Simulation summary

MgNi$_6$Ga$_8$ (space group No. 148) was studied in r2SCAN+rVV10, where its cell volume V (hexagonal axes) equals 615.2 Å³ and its number of formula units Z equals 3.
Within PBEsol, BBiO4 (space group I-4) is found to have a cell volume V (Z = 2) of 165.1 Å³.
Within r2SCAN+rVV10, KAlOS (space group No. 64) is found to have a cell volume V of 669.4 Å³, a number of formula units Z of 8 and a volume per atom of 20.92 Å³.
Ca$_3$Ru (space group No. 166) was studied in r2SCAN, where its cell volume V (hexagonal axes) equals 1836 Å³ and its number of atoms in the cell equals 48.
Within r2SCAN, Bi2Zr5O13 (space group P21/c) is found to have a cell volume V (80 atoms) of 1059 Å³.
Within r2SCAN, Sc$_2$Rh$_5$AgB$_2$ (space group No. 65) is found to have a cell volume V (Z = 2) of 281.8 Å³.
Within r2SCAN, Ti2NbVGe8 (space group C222, orthorhombic) is found to have a cell volume V (24 atoms) of 373.6 Å³.
Bi2AsTe (space group R-3m) was studied in PBEsol, where its cell volume V (hexagonal axes) equals 350.3 Å³ and its number of formula units Z equals 3.